When orthorhombic MnRuAs<sub>2</sub> (Pmn2<sub>1</sub>) is calculated with r2SCAN meta-GGA, the field gradient Vzz (Mn) is -3.01 ×10²¹ V/m², the field gradient's asymmetry (Mn) is 0.68, the quadrupole coupling size (Mn) is 24.0 MHz, the highest NQR line (Mn) is 6.70 MHz, the field gradient Vzz (Ru) is 1.88 ×10²¹ V/m² and the field gradient's asymmetry (Ru) is 0.61. When La2Rh5GaB2 (P4/mbm) is calculated with r2SCAN meta-GGA, the electrons per atom (filled shells, Ga 4s) is 1.1, the band centre from the Fermi level (filled shells, Ga 4s) is -6.78 eV, the electrons per atom (filled shells, Ga 4p) is 2.2, the band centre from the Fermi level (filled shells, Ga 4p) is -2.80 eV, the electrons per atom (filled shells, B 2p) is 2.3 and the band centre from the Fermi level (filled shells, B 2p) is -4.01 eV.